compound & symmetry & method & remark & result \\
\hline
Cd2Rb2H4ClF & I4/mmm & r2SCAN meta-GGA & - & formation energy -0.77 eV per atom \\
MnO (100) covered by TaB2 (10-12) & - & r²SCAN+rVV10 & this method failed a lab check: work of separation & work of separation 2.60 J/m² \\